DFT results

r2SCAN+rVV10 predicts that lithium gallium telluride in Pna2₁ has a volume of the unit cell of 473.4 Å³, a number of atoms in the cell of 16 and a volume per atom of 29.59 Å³. r2SCAN gives Pd₆Zn₇ in Immm a volume of the unit cell of 361.9 Å³ and a number of atoms in the cell of 26.